{"formula": "Th4N2Bi2SO", "sg": "C222", "case": "(100)-plane biaxial strain: +1.5%", "xc": "HSE06", "maximum first-shell N–neighbour separation r_max [Å]": 2.476, "out-of-plane strain ε⊥ for the (100) orientation [%]": -0.848}
{"formula": "TaNb3N4", "sg": "P21/m", "case": "at 3 GPa", "xc": "r2SCAN", "maximum first-shell N–neighbour separation r_max [Å]": 2.404, "volumetric strain [%]": -0.949}
{"formula": "γ-P3N5", "case": "at p = 16 GPa", "xc": "r2SCAN", "maximum first-shell N–neighbour separation r_max [Å]": 1.718, "volumetric strain [%]": -9.486}